compound	space group	functional	remark	result
ordered Hg$_{0.5}$Zn$_{0.5}$Se	Pmc2$_1$, no. 26	PBEsol	-	unit cell volume (8 atoms) 203.8 Å³; volume per atom 25.48 Å³
GeO$_4$Si	P2$_1$/c, no. 14	PBEsol	-	unit cell volume 96.08 Å³; number of formula units Z 2
Cr$_2$MnSe$_2$Te$_2$	R3m, no. 160	r2SCAN	-	unit cell volume (hexagonal axes) 1024 Å³; number of formula units Z 6
Cu4SiGeS4Te2	Cm	MACE-MPA-0 (machine-learned potential)	-	unit cell volume 506.9 Å³; number of formula units Z 2
Cr$_4$Mg$_5$O$_{15}$Zr	Pmm2, no. 25	PBE+U	-	unit cell volume (25 atoms) 321.2 Å³
FeCo6Ni5	Immm	r2SCAN	-	unit cell volume 258.2 Å³; number of formula units Z 2; volume per atom 10.76 Å³
Al$_2$O$_6$ScY	P$\bar{3}$m1, no. 164	SevenNet-0 (machine-learned potential)	-	unit cell volume 113.3 Å³; number of atoms in the cell 10; volume per atom 11.33 Å³
FeNiPd	I4mm, no. 107	HISS	doubtful: it relaxed to a cell whose proportions differ from the given one's by over 8%	unit cell volume 83.61 Å³; number of formula units Z 2
TiWRuC	P63mc	LDA	-	unit cell volume (Z = 2) 97.39 Å³; volume per atom 12.17 Å³
Fe$_2$O$_5$Ti	Cc, no. 9	r2SCAN+U	-	unit cell volume 336.3 Å³; number of formula units Z 4; volume per atom 10.51 Å³
Z-phase TaCrN	P4/nmm	mBEEF	-	unit cell volume (Z = 2) 64.93 Å³
CaCuO$_{12}$P$_4$	C2/c, no. 15	r2SCAN	-	unit cell volume 911.5 Å³; number of atoms in the cell 72